DFT results

Compound & Symmetry & Theory & Remark & Result \\
\hline
RbKCl$_2$F$_8$ & I$\bar{4}$ & DFT-r2SCAN & - & theoretical minimum direct band gap 3.96 eV \\
Rb$_3$Sm$_2$TbTe$_6$ & C2/m & DFT-HSE06 & 4f levels left out & theoretical minimum direct band gap 2.53 eV; theoretical E$_g$ (with SOC) 1.61 eV; theoretical lowest direct bandgap including spin-orbit interaction 2.42 eV \\